{"formula": "amorphous S0.81Ga0.19", "xc": "r²SCAN+rVV10", "remark": "a learned potential made the glass", "ρ [g/cc]": 2.600, "Young's modulus of elasticity [GPa]": 18.836, "average coordination number Z": 2.502, "bond length (mean) [Å]": 2.205, "formation energy per atom [eV/atom]": -0.223}
{"formula": "cubic Co3ZnC", "sg": "Pm-3m, No. 221", "xc": "r2SCAN meta-GGA", "mass density [g/cc]": 8.19, "decomposition energy (negative if stable) [meV/atom]": 131, "cohesive energy of the solid [eV/atom]": 4.55}
{"formula": "LaIrAuGa2", "sg": "P4/nmm", "xc": "r2SCAN meta-GGA", "remark": "elastically unstable", "mass density [g/cc]": 11.1}
{"formula": "orthorhombic Fe2TlO3", "sg": "Cmcm, No. 63", "xc": "GGA-PBEsol", "mass density [g/cc]": 5.608, "mean nearest-neighbour (NN) spacing [Å]": 1.926, "unit cell dimension a [Å]": 9.003, "b lattice parameter [Å]": 9.506, "c-axis length [Å]": 5.039, "average first-shell bond length around the O site [Å]": 1.866}
{"formula": "ZnFeCrO4 spinel", "sg": "Imma, No. 74", "xc": "r²SCAN+U", "mass density [g/cc]": 5.34, "decomposition energy (negative if stable) [meV/atom]": 0}
{"formula": "trigonal Sr2LaO3", "sg": "P-3m1, No. 164", "xc": "r2SCAN meta-GGA", "mass density [g/cc]": 5.87, "decomposition energy (negative if stable) [meV/atom]": 58, "cohesive energy of the solid [eV/atom]": 5.64, "electronic density of states at the Fermi level N(E_F) [per eV per atom]": 0.23}
{"formula": "orthorhombic Si3C2", "sg": "Pnna, No. 52", "xc": "r2SCAN meta-GGA", "mass density [g/cc]": 2.88, "decomposition energy (negative if stable) [meV/atom]": 163, "cohesive energy of the solid [eV/atom]": 5.92}
{"formula": "chalcopyrite CdGeP2", "sg": "I-42d, No. 122", "xc": "r2SCAN meta-GGA", "mass density [g/cc]": 4.56, "decomposition energy (negative if stable) [meV/atom]": -18, "cohesive energy of the solid [eV/atom]": 3.10, "expt.": "density = 4.48 g/cm³ (chalcopyrite)"}
{"formula": "monoclinic Hf3NbPdIn", "sg": "Pm, No. 6", "xc": "GGA-PBEsol", "mass density [g/cc]": 12.26, "mean nearest-neighbour (NN) spacing [Å]": 2.928, "avg. distance from Nb to its 14 NNs [Å]": 3.141, "avg. distance from Hf to its 14 NNs [Å]": 3.147}
{"formula": "orthorhombic NaScSnO4", "sg": "Pmc21, No. 26", "xc": "r2SCAN meta-GGA", "mass density [g/cc]": 4.99, "decomposition energy (negative if stable) [meV/atom]": 6, "cohesive energy of the solid [eV/atom]": 5.41}
{"formula": "tetragonal PdGaIn4", "sg": "P4/mmm, No. 123", "xc": "r2SCAN meta-GGA", "mass density [g/cc]": 7.610, "mean nearest-neighbour (NN) spacing [Å]": 2.795, "unit cell dimension a [Å]": 4.595, "c-axis length [Å]": 6.568, "average distance from the Ga site to its 8 nearest neighbors [Å]": 2.869}
{"formula": "Sm2MnRhO6", "sg": "P-1", "xc": "r2SCAN meta-GGA", "mass density [g/cc]": 7.86, "decomposition energy (negative if stable) [meV/atom]": 17}
{"formula": "amorphous W0.58Ir0.25Fe0.17", "xc": "r2SCAN meta-GGA", "remark": "a learned potential made the glass; some cells are partly ordered", "ρ [g/cc]": 18.0}
{"formula": "Mn2C", "sg": "Pnnm", "xc": "r2SCAN meta-GGA", "mass density [g/cc]": 6.39, "cohesive energy of the solid [eV/atom]": 4.77, "electronic density of states at the Fermi level N(E_F) [per eV per atom]": 0.45}
{"formula": "monoclinic Sn(SO3)2", "sg": "P21/c, No. 14", "xc": "r2SCAN meta-GGA", "mass density [g/cc]": 3.59}
{"formula": "ScHfN2", "sg": "P4/nmm", "xc": "r2SCAN meta-GGA", "mass density [g/cc]": 9.12, "decomposition energy (negative if stable) [meV/atom]": 18, "cohesive energy of the solid [eV/atom]": 7.08, "electronic density of states at the Fermi level N(E_F) [per eV per atom]": 0.22}
{"formula": "amorphous Fe0.73B0.13Si0.07Zr0.07", "xc": "r2SCAN meta-GGA", "remark": "a learned potential made the glass", "ρ [g/cc]": 7.136, "formation energy per atom [eV/atom]": -0.029}
{"formula": "rhombohedral SrTa2O3(PO4)2", "sg": "R-3m, No. 166", "xc": "r2SCAN meta-GGA", "mass density [g/cc]": 5.12, "decomposition energy (negative if stable) [meV/atom]": 33, "cohesive energy of the solid [eV/atom]": 6.38}
{"formula": "monoclinic PbHg4S3Se2", "sg": "C2/m, No. 12", "xc": "r2SCAN meta-GGA", "mass density [g/cc]": 9.093, "mean nearest-neighbour (NN) spacing [Å]": 2.779, "unit cell dimension a [Å]": 13.33, "b lattice parameter [Å]": 4.031, "c-axis length [Å]": 9.830, "angle between the a and c axes of the conventional cell [degrees]": 119.1}
{"formula": "MnCoGe2", "sg": "P21", "xc": "r2SCAN meta-GGA", "mass density [g/cc]": 8.27, "decomposition energy (negative if stable) [meV/atom]": 169, "cohesive energy of the solid [eV/atom]": 3.94, "electronic density of states at the Fermi level N(E_F) [per eV per atom]": 0.48}
{"formula": "xenotime-type LuAsO4", "xc": "r2SCAN meta-GGA", "mass density [g/cc]": 6.91, "decomposition energy (negative if stable) [meV/atom]": -207, "cohesive energy of the solid [eV/atom]": 5.67}
{"formula": "tetragonal ScTiFe2C", "sg": "P4/mmm, No. 123", "xc": "GGA-PBEsol", "remark": "doubtful", "mass density [g/cc]": 5.965, "mean nearest-neighbour (NN) spacing [Å]": 2.104}
{"formula": "monoclinic CoAlF5", "sg": "C2/m, No. 12", "xc": "r²SCAN+U", "mass density [g/cc]": 3.69}
{"formula": "trigonal Li4Ca4Si2S5", "sg": "P-3m1, No. 164", "xc": "r2SCAN meta-GGA", "mass density [g/cc]": 2.26, "decomposition energy (negative if stable) [meV/atom]": 14, "cohesive energy of the solid [eV/atom]": 4.25}
{"formula": "amorphous Si0.59P0.24Sr0.17Ox", "xc": "r²SCAN+rVV10", "remark": "a learned potential made the glass", "ρ [g/cc]": 2.705, "Young's modulus of elasticity [GPa]": 48.054, "average cation coordination": 4.468, "bond length (mean) [Å]": 1.849, "formation energy per atom [eV/atom]": -2.876}
{"formula": "amorphous Sn39Zn31Ge30 oxide", "xc": "r²SCAN+rVV10", "remark": "a learned potential made the glass", "ρ [g/cc]": 5.679, "Young's modulus of elasticity [GPa]": 98.089, "average cation coordination": 5.009, "bond length (mean) [Å]": 1.977, "formation energy per atom [eV/atom]": -1.698}
{"formula": "cubic RbTaF6", "sg": "Fm-3m, No. 225", "case": "uniaxial [001] strain of -1%", "xc": "r2SCAN meta-GGA", "mass density [g/cc]": 3.032, "mean nearest-neighbour (NN) spacing [Å]": 2.014, "shortest Ta–neighbor distance in the first coordination shell [Å]": 1.906, "maximum first-shell bond length around tantalum [Å]": 1.907, "⟨ε_⊥⟩ [%]": 0.058}
{"formula": "trigonal TaVB2C", "sg": "P3m1, No. 156", "xc": "r2SCAN meta-GGA", "mass density [g/cc]": 9.57, "cohesive energy of the solid [eV/atom]": 7.18, "electronic density of states at the Fermi level N(E_F) [per eV per atom]": 0.134}
{"formula": "amorphous Se0.71Ge0.2S0.09", "xc": "r²SCAN+rVV10", "remark": "a learned potential made the glass", "ρ [g/cc]": 4.00}
{"formula": "tetragonal ScMnGe", "sg": "I4/mmm, No. 139", "xc": "r2SCAN meta-GGA", "mass density [g/cc]": 5.341, "mean nearest-neighbour (NN) spacing [Å]": 2.707, "unit cell dimension a [Å]": 3.907, "c-axis length [Å]": 14.06, "minimum nearest-neighbour distance for Mn [Å]": 2.657}
{"formula": "monoclinic MnGeTe4", "sg": "C2/m, No. 12", "xc": "r²SCAN+rVV10", "mass density [g/cc]": 6.639, "mean nearest-neighbour (NN) spacing [Å]": 2.732, "unit cell dimension a [Å]": 13.45, "b lattice parameter [Å]": 3.960, "c-axis length [Å]": 6.977, "angle between the a and c axes of the conventional cell [degrees]": 120.8}
{"formula": "amorphous La0.35Sc0.26Ti0.23Zr0.16Ox", "xc": "r²SCAN+rVV10", "remark": "a learned potential made the glass", "ρ [g/cc]": 5.09}